HSE06 hybrid DFT run on NaCdF3 in R3c finished: cell volume V (hexagonal axes) = 438.7 Å³, number of atoms in the cell = 30
r2SCAN meta-GGA run on OsSbP in P21/c finished: unit cell volume = 216.5 Å³, number of atoms in the cell = 12